Computed values

Se2S (space group C2), F on S's site by r2SCAN+rVV10 with HSE06 band edges => zero phonon line (hole capture at charge -1) 1.08 eV, relaxation energy (hole capture at charge -1) 0.33 eV, emission peak if radiative (hole capture at charge -1) 0.75 eV, emission width at 300 K (hole capture at charge -1) 0.31 eV
Sr₃GeO₅ (space group P4/ncc, No. 130), Va_{O} defect, 4c (0.25, 0.25, 0.29) by r2SCAN with HSE06 band edges (remark: further charges may be stable) => zero phonon line (hole capture at charge +1) 2.90 eV, relaxation energy (hole capture at charge +1) 1.09 eV, mean phonon energy (hole capture at charge +1) 40 meV, lower bound on the Huang Rhys factor (hole capture at charge +1) 27.2, classical barrier to nonradiative capture (hole capture at charge +1) 0.75 eV, emission peak if radiative (hole capture at charge +1) 1.81 eV
Mg3ZnTe4 (space group P-43m), Te vacancy by r2SCAN+rVV10 with HSE06 band edges => zero phonon line (hole capture at charge +1) 1.49 eV, relaxation energy (hole capture at charge +1) 1.13 eV, mean phonon energy (hole capture at charge +1) 18 meV, lower bound on the Huang Rhys factor (hole capture at charge +1) 63.7, classical barrier to nonradiative capture (hole capture at charge +1) 0.03 eV
Na4CdU3N8 (space group R-3m), O on N's site, site 18h at 0.15 0.85 0.1 by r2SCAN with HSE06 band edges (remark: further charges may be stable) => zero phonon line (hole capture at charge 0) 1.25 eV